DFT results

r2SCAN run on Nd3Ni6Ga2 (space group #229) finished: shear modulus G = 44.5 GPa, modulus of elasticity = 116 GPa, Poisson's ratio σ = 0.30, ρ_calc = 8.42 g/cm^3, bulk modulus B = 97.7 GPa, universal elastic anisotropy index = 0.56
r2SCAN run on SrScAgSSe2 (space group #63), (110) surface plane, film thickness 7.7 Å finished: surface energy γ = 0.6 J/m²
r²SCAN+rVV10 run on PtTeS (space group #12) finished: λ at the reflectance dip = 690 nm, dip reflectance = 50 %
PBEsol run on Ra2SrBr6 (space group #189) finished: effective mass of electrons = 0.41 m_e
r2SCAN run on MgHfPd2Cu2Al2 (space group #115) finished: Hf 5d partial density of states at the Fermi level per eV per Hf atom = 0.97, Pd 4d partial density of states at the Fermi level per eV per Pd atom = 0.22, Cu 3d partial density of states at the Fermi level per eV per Cu atom = 0.12, Al 3p partial density of states at the Fermi level per eV per Al atom = 0.42
r2SCAN run on ordered Hf0.5Zr0.5Fe2 (space group #216) finished: magnetisation μ0M = 0.96 T, spin polarization at EF = 6 %
r2SCAN run on Sr4Au5Zn2 (space group #10) finished: color coordinate L* = 76, a* (CIELAB colour) = 0.00, b* coordinate in CIELAB colour space = 0.00, C* (CIELAB color) = 1
HISS run on KRbLaYTe2S2 (space group P2/m) (remark: doubtful: the cell and its end members may not have kept one structure) finished: mixing energy relative to KRbLaYTe4 and KRbLaYS4 in the P2/m structure = 44.12 meV per atom
HSE06 run on diamond cubic silicon, divacancy (V2) (V_Si–V_Si) finished: trap level Et − Ev (+/0) = 0.14 eV, trap depth Ec − Et (+/0) = 1.01 eV, trap level Et − Ev (0/-) = 0.81 eV, trap depth Ec − Et (0/-) = 0.33 eV, trap level Et − Ev (-/2-) = 0.94 eV, trap depth Ec − Et (-/2-) = 0.21 eV
r2SCAN run on CdZnIn4O8 (space group F-43m) finished: cell volume per atom = 13 A^3/atom
r²SCAN+U+rVV10 run on MoOCl3 (space group P21/c) finished: frequency of the highest phonon mode = 1057 1/cm, frequency of the highest longitudinal optical (LO) mode at the Γ point = 1057 1/cm, average phonon frequency = 244 1/cm, Debye temperature from the first moment of the phonon density of states = 469 K, largest phonon band gap = 629 1/cm, zero-point energy (ZPE) = 45.5 meV per atom
r²SCAN+U run on Ca2NiRhO6 (space group #14) finished: electron DOS effective mass = 5.1 m_e, CB effective density of states at 300 K = 2.9e+20 cm^-3, separation between the lowest conduction band and the next one of the same spin = 0.00 eV, hole effective mass = 10 m_e, density-of-states mass md* for holes = 9.3 m_e, valence band effective density of states Nv at 300 K = 7.2e+20 cm^-3
r²SCAN+U run on LaFe4Cm3O12 (space group Pm) finished: Cm 6d PDOS per atom integrated over occupied states = 1.2, mean energy of filled Cm 6d states referenced to the top of the valence band = -3.17 eV, Cm 5f PDOS per atom integrated over occupied states = 7.1, mean energy of filled Cm 5f states referenced to the top of the valence band = -0.89 eV, number of electrons in occupied 2p states per O atom = 5.0, oxygen 2p band centre (filled states only, valence band top at zero) = -2.60 eV
r2SCAN run on IrPTe (space group #31), (010) surface plane, film thickness 4.9 Å finished: surface energy γ = 1.3 J/m²
r²SCAN+rVV10 shifted to the HSE06 gap run on C22H30N4O12Zn3 (space group #2) finished: refractive index extrapolated to infinite wavelength = 1.71, high-frequency dielectric constant ε∞ = 2.93, index of refraction at 589 nm = 1.79, long-wavelength refractive-index anisotropy = 0.350, birefringence value (Δn) at λ = 589 nm = 0.513, lowest photon energy with direct absorption coefficient α_dir ≥ 1 μm⁻¹ = 3.24 eV
r²SCAN+rVV10 run on orthorhombic Rb2PtS2(001)/tetragonal TeO2(100) finished: ideal work of separation = 0.71 J/m², minimum interfacial distance = 2.58 Å, interface dipole potential = -2.00 eV